Simulation summary

formula & symmetry & theory & result \\
\hline
Al8As7Sb & R3 & LDA & volume of the conventional unit cell (hexagonal axes, 48 atoms) 1018 Å³; volume per atom 21.20 Å³ \\
Bi2TiAlO6 & P4/mmm & r²SCAN & volume of the conventional unit cell (Z = 1) 115.1 Å³; volume per atom 11.51 Å³ \\
RbCoAsO4 & Pna21 & PBE+U & volume of the conventional unit cell (Z = 4) 491.4 Å³ \\
aluminum germanide AlGe4 & Cmmm & r²SCAN & volume of the conventional unit cell 1761 Å³; number of formula units Z 16; volume per atom 22.01 Å³ \\
B2AsN & Cm & r²SCAN & volume of the conventional unit cell 226.5 Å³; number of atoms in the cell 24; volume per atom 9.436 Å³ \\
C9H25IN3NaO & C2/m & r2SCAN+rVV10 & volume of the conventional unit cell (Z = 4) 1475 Å³ \\
sodium chromium tin iodide Na2CrSnI6 & R3 & r²SCAN & volume of the conventional unit cell (hexagonal axes) 1108 Å³; number of atoms in the cell 30 \\
RuMo2IrSi8 & Cmmm & PET-OMAD-S (machine-learned potential) & volume of the conventional unit cell 359.2 Å³; number of atoms in the cell 24; volume per atom 14.97 Å³ \\